Na₂In₂SeS₃ [C2, monoclinic]
functional: r²SCAN+rVV10
bulk modulus: 20.1 GPa

Ca₂AuSi [R3m, rhombohedral]
functional: r²SCAN+rVV10
bulk modulus: 27.1 GPa

CH₁₀AlFN₂O₆P₂ [Cmcm, orthorhombic]
functional: r²SCAN+rVV10
bulk modulus: 28.5 GPa